| Crystal | Space group | Method | Result |
|---|---|---|---|
| FeIr3 | P63/mmc | DFT (r2SCAN) | Fe-site μ_spin magnitude (incl. SOC) 3.15 μ_B |
| NaAc2PtO6 | P21/c | DFT (r2SCAN) | Pt-site μ_spin magnitude (incl. SOC) 0.23 μ_B; net spin moment with SOC 0.70 μB per formula unit |
| Ba4PuCl10 | I4/m | r²SCAN+rVV10 | Pu-site μ_spin magnitude (incl. SOC) 5.40 μ_B; net spin moment with SOC 5.86 μB per formula unit |
| Zr6VBi2 | P-62m | DFT (r2SCAN) | V-site μ_spin magnitude (incl. SOC) 1.28 μ_B |
| Cs3BiPu2Te6 | C2/m | r²SCAN+rVV10 | Pu-site μ_spin magnitude (incl. SOC) 4.80 μ_B |
| Ba2UF8 | I4/mmm | r²SCAN+U | U-site μ_spin magnitude (incl. SOC) 1.61 μ_B; net spin moment with SOC 1.90 μB per formula unit |
| PdGeIrO6 | P-31c | DFT (r2SCAN) | Pd-site μ_spin magnitude (incl. SOC) 0.22 μ_B; Ir-site μ_spin magnitude (incl. SOC) 0.42 μ_B; net spin moment with SOC 0.79 μB per formula unit |
| KRuTeO6 | P312 | DFT (r2SCAN) | Ru-site μ_spin magnitude (incl. SOC) 1.52 μ_B |
| SrCoPuO6 | P-31c | r²SCAN+U | Pu-site μ_spin magnitude (incl. SOC) 1.17 μ_B; net spin moment with SOC 0.96 μB per formula unit |
| Fr2NaMo3F12 | R-3m | r²SCAN+U | Mo-site μ_spin magnitude (incl. SOC) 1.69 μ_B; net spin moment with SOC 8.99 μB per formula unit |
| α-VO(TeO3) | P21/c | r²SCAN+U | V-site μ_spin magnitude (incl. SOC) 0.76 μ_B; net spin moment with SOC 1.00 μB per formula unit |
| CaBiPuO6 | P-31c | r²SCAN+U | Pu-site μ_spin magnitude (incl. SOC) 1.15 μ_B |
| FrAgNpSe3 | Cmcm | r²SCAN+rVV10 | Np-site μ_spin magnitude (incl. SOC) 2.93 μ_B |
| BaPuF6 | R-3m | r²SCAN+U | Pu-site μ_spin magnitude (incl. SOC) 3.35 μ_B; net spin moment with SOC 3.84 μB per formula unit |
| RbCeTa2O7 | P4/mmm | r²SCAN+U | Ce-site μ_spin magnitude (incl. SOC) 0.95 μ_B |
| FePtAl | Cmcm | DFT (r2SCAN) | Fe-site μ_spin magnitude (incl. SOC) 2.94 μ_B; net spin moment with SOC 2.82 μB per formula unit |
| Bi6FeTi4O18 | Fmm2 | r²SCAN+U | Fe-site μ_spin magnitude (incl. SOC) 3.28 μ_B |
| Cu6FeSnS8 | F-43m | DFT (r2SCAN) | Cu-site μ_spin magnitude (incl. SOC) 0.17 μ_B; Fe-site μ_spin magnitude (incl. SOC) 3.32 μ_B; net spin moment with SOC 2.03 μB per formula unit |
| Hf3Fe2Pd | P4/mmm | DFT (r2SCAN) | Fe-site μ_spin magnitude (incl. SOC) 1.53 μ_B; net spin moment with SOC 1.53 μB per formula unit |
| Sr2PuO5 | C2/c | DFT (r2SCAN) | Pu-site μ_spin magnitude (incl. SOC) 1.75 μ_B |
| Ti6Os7Al16 | Fm-3m | DFT (r2SCAN) | Ti-site μ_spin magnitude (incl. SOC) 0.37 μ_B |
| SnVO(PO4) | P-1 | r²SCAN+U | V-site μ_spin magnitude (incl. SOC) 1.53 μ_B |
| FeIrB | Fdd2 | DFT (r2SCAN) | Fe-site μ_spin magnitude (incl. SOC) 2.89 μ_B; net spin moment with SOC 2.89 μB per formula unit |
| Ru2TaGe | I4/mmm | DFT (r2SCAN) | Ru-site μ_spin magnitude (incl. SOC) 0.45 μ_B; net spin moment with SOC 0.92 μB per formula unit |
| NiPdAu | P4/nmm | DFT (r2SCAN) | Ni-site μ_spin magnitude (incl. SOC) 0.86 μ_B; net spin moment with SOC 0.92 μB per formula unit |
| RbCoNpSe3 | P21/m | r²SCAN+rVV10 | Co-site μ_spin magnitude (incl. SOC) 2.14 μ_B; net spin moment with SOC 0.20 μB per formula unit |
| NaGeWO5 | C2/c | r²SCAN+U | W-site μ_spin magnitude (incl. SOC) 0.44 μ_B |
| bismuth nickelate | R3 | r²SCAN+U | Ni-site μ_spin magnitude (incl. SOC) 1.67 μ_B |
| Cs4SrPu3O12 | Im-3m | DFT (r2SCAN) | Pu-site μ_spin magnitude (incl. SOC) 1.82 μ_B; net spin moment with SOC 5.64 μB per formula unit |
| HfV2Ni9 | P4/mmm | DFT (r2SCAN) | V-site μ_spin magnitude (incl. SOC) 1.15 μ_B |
| InPuSn2Cl8 | P-1 | r²SCAN+U | Pu-site μ_spin magnitude (incl. SOC) 4.55 μ_B; net spin moment with SOC 4.85 μB per formula unit |
| WCrPt14 | P4/mmm | DFT (r2SCAN) | Cr-site μ_spin magnitude (incl. SOC) 3.02 μ_B |